First-principles data

formula  symmetry  system  functional  remark  result  experimental value
orthorhombic dimolybdenum carbide  -  -  HSEsol  -  volume per atom 12.0 Å^3/atom  -
NbPt$_2$Se$_4$Te$_2$  Cm, No. 8  uniaxial strain ε = +1% along [010]  HSE06  -  calculated band-gap energy 0.00 eV  -
NiTe$_4$O$_{12}$  P1, No. 1  -  r2SCAN+U  -  Ni 3d electron count per atom (filled states) 8.2; centre of gravity of the occupied Ni 3d states with respect to the top of the valence band -3.35 eV; Te 5s electron count per atom (filled states) 0.9; centre of gravity of the occupied Te 5s states with respect to the top of the valence band -10.22 eV; Te 5p electron count per atom (filled states) 1.3; centre of gravity of the occupied Te 5p states with respect to the top of the valence band -6.82 eV  -
tetragonal perovskite TiSnO$_3$  -  -  r2SCAN  -  volume per atom 13.3 Å^3/atom  -
C$_{30}$H$_{30}$N$_2$O$_{16}$Y$_2$  P-1, No. 2  -  r2SCAN+rVV10  -  hole eff. mass (11° from [01−1]) 7.2 m_e; m$_h$* (17° from b) 30 m_e  -
MgZrSn(100) surface  P4/nmm, No. 129  10.2 Å thick  r2SCAN  -  work function Φ 3.84 eV  -
Rb$_3$AgSe$_2$  R-3c, No. 167  -  r2SCAN+rVV10  -  EFG V$_{zz}$ (Se) 16.2 ×10²¹ V/m²; EFG asymmetry parameter η at the Se site 0.00  -
K5Pr4Si4O16F  I-4  -  r2SCAN  -  second-order elastic constant C$_{16}$ -11.9 GPa  -
Cu$_2$TiS$_3$  Cc, No. 9  -  r2SCAN  -  Cu 3d electron count per atom (filled states) 9.7; centre of gravity of the occupied Cu 3d states with respect to the top of the valence band -2.06 eV; Ti 3d electron count per atom (filled states) 2.6; centre of gravity of the occupied Ti 3d states with respect to the top of the valence band -2.82 eV; S 3p electron count per atom (filled states) 4.8; centre of gravity of the occupied S 3p states with respect to the top of the valence band -3.92 eV  -
SrSnAs  P4/nmm, No. 129  -  r2SCAN+rVV10  metallic, and in good metals electrons carry most of the heat  K/G 1.78; speed of sound (longitudinal) 3.81 km/s; shear-wave speed c$_s$ 2.16 km/s; Debye-averaged speed of sound 2.40 km/s; Debye temperature (Θ$_D$) 231 K; minimal lattice thermal conductivity (k$_{min}$) 0.47 W m⁻¹ K⁻¹  -
KAg$_2$HfCl$_8$  P-1, No. 2  -  r2SCAN+rVV10  -  DOS at E$_F$ with SOC 0.14 per eV per atom  -
monoclinic hafnium oxide  -  shear strain of +4.5% between the [010] and [001] directions  DD-RSH-CAM  -  calculated band-gap energy 6.75 eV  unstrained HfO2 (monoclinic, P21/c): band gap 5.7 eV